At the r²SCAN+D3(BJ) level, BiSb3Te3 (R-3m) shows a unit cell volume (hexagonal axes) of 1379 Å³, a number of formula units Z of 6 and a volume per atom of 32.84 Å³.
At the PET-OMat-S (machine-learned potential) level, RbGeTe2 (I4/mcm) shows a unit-cell volume (16 atoms) of 583.9 Å³ and a volume per atom of 36.49 Å³.
At the PBEsol level, Ga4InAs2Sb3 (Imm2) shows a volume of the unit cell of 545.1 Å³ and a number of formula units Z of 2.
At the revPBE+D3 level, titanium oxybromide (Pmmn) shows a volume of the unit cell (Z = 2) of 103.7 Å³.
According to HSE06, manganese titanate-II has a volume of the conventional unit cell (hexagonal axes) of 320.1 Å³ and a number of atoms in the cell of 30.
At the PBE level, hP16-WB3 (P63/mmc) shows a cell volume V of 148.0 Å³ and a number of atoms in the cell of 16.
At the r²SCAN+U+rVV10 level, Ti₂RbBr₈ (P1̄) shows a unit cell volume of 373.7 Å³ and a number of atoms in the cell of 11.
According to r²SCAN+rVV10, Ag2MgGeTe4 (I-42m) has a unit cell volume of 503.2 Å³, a number of formula units Z of 2 and a volume per atom of 31.45 Å³.